formula; symmetry; theory; result
ReB2-type RuB2; P63/mmc; r2SCAN; "unscreened plasma energy of free electrons 3.76 eV; least unscreened plasma energy over polarisations 2.27 eV; sunlight absorbed by an opaque piece 51 %; daylight through a 10 nm film 22 %; width of hyperbolic range 0.00 eV; mean interband ε2 from 800 to 2500 nm 24"
Ca3Cu2Zn4; C2/m; r2SCAN; "unscreened plasma energy of free electrons 4.79 eV; least unscreened plasma energy over polarisations 4.47 eV; lowest plasmon 11.18 eV; plasmonic quality −ε1/ε2 at 633 nm 1.2; sunlight absorbed by an opaque piece 26 %; daylight through a 10 nm film 36 %"
V6NiRu; Pm-3; r2SCAN; "unscreened plasma energy of free electrons 3.23 eV; lowest plasmon 11.20 eV; plasmonic quality −ε1/ε2 at 633 nm 0.30; sunlight absorbed by an opaque piece 32 %; daylight through a 10 nm film 13 %; mean interband ε2 from 800 to 2500 nm 72"
Sc4NiB14; P4/mnc; r2SCAN; "unscreened plasma energy of free electrons 2.44 eV; least unscreened plasma energy over polarisations 2.22 eV; lowest plasmon 9.90 eV; sunlight absorbed by an opaque piece 50 %; daylight through a 10 nm film 35 %; width of hyperbolic range 0.00 eV"
LaYAl3; Cmcm; r2SCAN; "unscreened plasma energy of free electrons 2.56 eV; least unscreened plasma energy over polarisations 1.81 eV; lowest plasmon 12.62 eV; sunlight absorbed by an opaque piece 48 %; daylight through a 10 nm film 31 %; width of hyperbolic range 0.00 eV"
Sr3Ag2Al9; Immm; r2SCAN; "unscreened plasma energy of free electrons 3.17 eV; least unscreened plasma energy over polarisations 2.65 eV; lowest plasmon 12.89 eV; plasmonic quality −ε1/ε2 at 633 nm 0.14; sunlight absorbed by an opaque piece 38 %; daylight through a 10 nm film 18 %"
MoZn7; Fm-3m; r2SCAN; "unscreened plasma energy of free electrons 4.39 eV; lowest plasmon 13.60 eV; sunlight absorbed by an opaque piece 44 %; daylight through a 10 nm film 20 %; mean interband ε2 from 800 to 2500 nm 36"
TiNbSnC; P63mc; r2SCAN; "unscreened plasma energy of free electrons 4.74 eV; least unscreened plasma energy over polarisations 3.08 eV; lowest plasmon 17.09 eV; sunlight absorbed by an opaque piece 45 %; daylight through a 10 nm film 28 %; width of hyperbolic range 0.00 eV"